DFT results

| compound | space group | theory | result |
|---|---|---|---|
| RaHfN2 | R-3m | r2SCAN+rVV10 | cell volume V (hexagonal axes, 12 atoms) 194.3 Å³; volume per atom 16.19 Å³ |
| AgNaS | No. 216 | r2SCAN+rVV10 | unit-cell volume (Z = 4) 242.3 Å³; volume per atom 20.19 Å³ |